Computed values

[SCAN] ZrWC2 (space group P-6m2) (remark: doubtful: it includes the strain energy of another functional's geometry): formation energy from the elements = -0.42 eV atom⁻¹
[PET-OMat-S+D3(BJ) (machine-learned potential)] ordered WSe₁.₅Te₀.₅ (space group Pmc2₁, orthorhombic), 2D sheet, 2-layer stack: cleaving energy = 0.58 J/m²
[PBEsol] VFeBr6, sheet (remark: not the ground state): unit-cell parameter a = 6.356 Å, mean NN distance = 2.491 Å, vertical distance between the top and bottom atoms = 2.871 Å, d_min(Br–first shell) = 2.486 Å, largest Br–ligand distance in the first coordination shell = 2.529 Å
[r2SCAN] Ti₃Nb₇Ge₆ (space group P-62m, hexagonal): formation energy from the elements = -0.55 eV atom⁻¹
[HSE06] Be₂UO₅ (space group R-3m, rhombohedral): theoretical lowest direct bandgap = 3.42 eV
[r2SCAN] BaPtGe₂ (space group Cmcm, orthorhombic): net spin moment = 0.00 μB per atom
[PET-MAD-S 1.6 (machine-learned potential)] wurtzite GaN (space group P63mc): mean κ_lat (T = 300 K) = 215.2 W/mK, κL perpendicular to c at 300 K = 214.8 W/mK, c-axis lattice thermal conductivity at 300 K = 216.1 W/mK, average lattice thermal conductivity of the isotopically pure crystal at 300 K = 291.9 W/mK [expt.: thermal conductivity = 200 W/(m K) (wurtzite), thermal conductivity = 2 W/(cm K), or 200 W/(m K) (single crystal, 1e+18 carriers per cm³, in the basal plane, 298 K, n-type, laser flash), thermal conductivity = 2 W/(cm K) (single crystal, 1e+18 carriers per cm³, along c, 298 K, n-type, laser flash)]
[r2SCAN+U+rVV10] Li₇V₂O₂Cl₉ (space group P-1, triclinic): D_calc = 2.51 g/cm³, formation energy with respect to competing phases = 88 meV per atom
[PBEsol] NiRhAl₂ (space group P4/mmm, tetragonal): B0 = 191 GPa
[rev-vdW-DF2] SiAsBr (space group P2₁/m, monoclinic): D_calc = 3.64 g/cm³, formation energy with respect to competing phases = 75 meV per atom
[LDA (VWN)] B2 YRh (space group Pm-3m, cubic) (remark: doubtful): intraband plasma frequency ωp (isotropic average) = 4.216 eV
[r2SCAN] NaTaO₃ (sodium tantalate) (space group Im-3, cubic): net spin moment = 0.00 μB per atom
[r2SCAN] MgCu3H (space group Pm-3m): D_calc = 6.57 g/cm³, formation energy with respect to competing phases = 201 meV per atom, cohesive energy Ec = 3.06 eV atom⁻¹, N(EF) = 0.22 per eV per atom
[r2SCAN+D3(BJ)] TaS₂ (tantalum disulfide), 2D sheet, double layer, interlayer rotation 180°, S–S eclipsed across the interface: electronic density of states near the Fermi level (within about 0.2 eV) = 0.508 states/eV per atom, interlayer binding energy Eb of the two sheets = 0.310 J/m²
[r2SCAN] cubic perovskite KCaH₃: D_calc = 1.55 g/cm³, formation energy with respect to competing phases = 37 meV per atom, cohesive energy Ec = 2.47 eV atom⁻¹
[rev-vdW-DF2] CdCl2-type cobalt chloride, 2D sheet, 1L nanosheet: cleaving energy = 0.24 J/m²